crystal & symmetry & system & theory & remark & result \\
\hline
Ti3NbIr & P-1, no. 2 & - & r2SCAN & - & states at the Fermi level per eV per atom of its element (Ti 3d) 1.07; states at the Fermi level per eV per atom of its element (Nb 4d) 0.93; states at the Fermi level per eV per atom of its element (Ir 5d) 0.21 \\
Cr6FeRh5 & Immm, no. 71 & - & r2SCAN & - & nearest neighbours (Fe–Rh) 2.55 Å; nearest neighbours (Cr–Rh) 2.62 Å \\
Ti2RhPtAl2 & P-6m2, no. 187 & - & r2SCAN & - & magnetic moment 0.05 μB/atom \\
Cd3Zn4Se7 & R3, no. 146 & - & r2SCAN+rVV10 & - & electron effective mass 0.11 m_e \\
ZnInGaO4 (indium gallium zinc oxide) & R3m, no. 160 & substitutional W impurity at the Zn site & r2SCAN with HSE06 band edges & further charges may be stable & transition level above valence band (+4/+3) 2.08 eV \\
MgScCrS4 & Imma & - & r2SCAN & - & shear modulus 31 GPa; Young's modulus 82 GPa \\
monoclinic gallium oxide & - & O vacancy & r2SCAN & - & metastable transition level above valence band (+2/+1) 2.27 eV; metastable transition level above valence band (+1/0) 1.32 eV \\
NiPt4Ag & P4/mmm, no. 123 & - & r2SCAN & - & nearest neighbours (Ni–Pt) 2.60 Å; nearest neighbours (Ag–Ag) 2.75 Å; nearest neighbours (Pt–Pt) 2.75 Å \\
VRhZn & P4/nmm, no. 129 & - & PET-MAD-S 1.6 (machine-learned potential) & - & volume 13.5 Å³/atom \\
Ag2F5 & P-1, no. 2 & (10-2) facet, top layer F, then F and F, from the bulk band edges & HSE06 & - & surface ionization energy 9.36 eV \\
Ti4Mn3Al & P4/mmm & - & r2SCAN & - & field gradient Vzz (Al) -0.51 ×10²¹ V/m²; field gradient's asymmetry (Al) 0.00; quadrupole coupling size (Al) 1.80 MHz; highest NQR line (Al) 0.539 MHz \\
Sr2GaSbS5 & Cmc21, no. 36 & - & r2SCAN & signs depend on the cell's orientation & second-harmonic coefficient (d32) 7.28 pm/V; second-harmonic coefficient (d33) 6.10 pm/V; second-harmonic coefficient (d31) 4.73 pm/V \\